First-principles data

Q: What does MACE-MPA-0 (machine-learned potential) give for Na2Mn2AsSb (P4mm) (remark: not the ground state; doubtful: it relaxed to a cell whose proportions differ from the given one's by over 8%)?
A: The volume of the conventional unit cell is 132.4 Å³ and the number of formula units Z is 1.

Q: What does DFT (r2SCAN) give for BaCeTiN₃ (P2₁/c)?
A: The volume of the conventional unit cell is 418.3 Å³, the number of formula units Z is 4 and the volume per atom is 17.43 Å³.

Q: What does hybrid DFT (HSE06) give for Pt₃Ni₂Au (P4/mmm) (remark: doubtful)?
A: The volume of the conventional unit cell is 86.93 Å³, the number of formula units Z is 1 and the volume per atom is 14.49 Å³.

Q: What does DFT (PBEsol) give for Tl₂MnSnS₄ (I-42m)?
A: The volume of the conventional unit cell is 382.1 Å³ and the number of atoms in the cell is 16.

Task: estimate the rSCAN result for elpasolite Rb₂NaInF₆.
Answer: volume of the conventional unit cell 641.6 Å³ and number of formula units Z 4

Task: estimate the hybrid DFT (HSE06) result for double perovskite Ba₂NiMoO₆.
Answer: volume of the conventional unit cell (40 atoms) 520.5 Å³

Q: What does DFT (r2SCAN) give for A15 Mo₃Ga (Pm-3n)?
A: The volume of the conventional unit cell is 120.7 Å³, the number of atoms in the cell is 8 and the volume per atom is 15.09 Å³.

Q: What does DFT (r2SCAN) give for CaPdMg₆ (P4/mmm)?
A: The volume of the conventional unit cell is 201.8 Å³, the number of atoms in the cell is 8 and the volume per atom is 25.23 Å³.

Q: What does DFT (PBE) give for SiMoO₅ (Amm2)?
A: The volume of the conventional unit cell is 163.1 Å³ and the number of formula units Z is 2.

Q: What does DFT (PBEsol) give for AgZnGaS₃ (P1) (remark: doubtful: it relaxed to a cell whose proportions differ from the given one's by over 8%)?
A: The volume of the conventional unit cell is 123.3 Å³ and the number of formula units Z is 1.

Task: estimate the DFT (r2SCAN) result for KSb(AsO₄)₂ (P-3).
Answer: volume of the conventional unit cell 185.3 Å³ and number of formula units Z 1

Task: estimate the PET-MAD-S 1.6 (machine-learned potential) result for PbSnSTe (P4/mmm).
Answer: volume of the conventional unit cell (4 atoms) 119.5 Å³

Q: What does rigid-ion Morse (force field) give for Zr₃GeO₈ (Immm)?
A: The volume of the conventional unit cell is 287.2 Å³ and the number of formula units Z is 2.

Q: What does r²SCAN+rVV10 give for Ag₂Al₂Te₃Se (C2)?
A: The volume of the conventional unit cell is 458.6 Å³ and the number of formula units Z is 2.

Task: estimate the PET-MAD-S 1.6 (machine-learned potential) result for La₄Se₅S (P-1).
Answer: volume of the conventional unit cell 336.6 Å³ and number of formula units Z 1

Q: What does SevenNet-l3i5 (machine-learned potential) give for Ba₃FeTa₂O₉ (P-3m1)?
A: The volume of the conventional unit cell is 214.5 Å³ and the number of atoms in the cell is 15.